When K2Hf(BO3)2 in P-3 is calculated with r²SCAN, on the structure from r²SCAN, of the electrons alone, at long wavelengths, the r2SCAN refractive index is 1.674 and the birefringence calculated with r²SCAN is 0.172.
When CsInF3 in Fm-3m is calculated with r²SCAN, on the structure from r²SCAN, of the electrons alone, the r2SCAN refractive index is 1.663 and the birefringence calculated with r²SCAN is 0.000.